First-principles data

r²SCAN gives rhombohedral Th<sub>2</sub>CoAl<sub>3</sub> (R-3m, rhombohedral) a unit cell volume (hexagonal axes, Z = 3) of 362.3 Å³. GGA-PBEsol predicts that Pt2Ge (P63/mmc) has a unit cell volume of 91.76 Å³ and a number of atoms in the cell of 6. r²SCAN predicts that rhombohedral ScTiFeCo<sub>3</sub>GaAl (R3m, rhombohedral) has a unit cell volume (hexagonal axes) of 312.2 Å³ and a number of formula units Z of 3. r²SCAN predicts that tetragonal LiAlH<sub>4</sub> (LAH) (P-42c, tetragonal) has a unit cell volume (12 atoms) of 170.8 Å³. r²SCAN predicts that cubic LiIr<sub>2</sub>Ge (Fm-3m, cubic) has a unit cell volume of 204.0 Å³ and a number of formula units Z of 4. r²SCAN gives Ba₃HoRu₂O₉ (P6₃/mmc) a unit cell volume of 435.3 Å³, a number of atoms in the cell of 30 and a volume per atom of 14.51 Å³. GGA-PBEsol predicts that hexagonal ScNbN<sub>2</sub>I<sub>2</sub> (P-6m2, hexagonal) has a unit cell volume (6 atoms) of 115.7 Å³. r2SCAN+U gives monoclinic Ac<sub>2</sub>CrO<sub>6</sub> (C2/c, monoclinic) a unit cell volume of 558.7 Å³, a number of atoms in the cell of 36 and a volume per atom of 15.52 Å³. r²SCAN gives rhombohedral Ru<sub>3</sub>RhCo<sub>3</sub> (R3m, rhombohedral) (remark: doubtful) a unit cell volume (hexagonal axes) of 267.0 Å³ and a number of atoms in the cell of 21. GFN1-xTB (tight binding) gives monoclinic NbWS<sub>4</sub> (Cm, monoclinic) a unit cell volume of 195.6 Å³ and a number of formula units Z of 2. GGA-PBEsol gives rhombohedral Pd<sub>3</sub>In<sub>2</sub>Sn<sub>3</sub> (R-3m, rhombohedral) a unit cell volume (hexagonal axes) of 478.5 Å³ and a number of atoms in the cell of 24. LDA gives C4H6O (C2/c) a unit cell volume of 969.6 Å³, a number of formula units Z of 12 and a volume per atom of 7.346 Å³.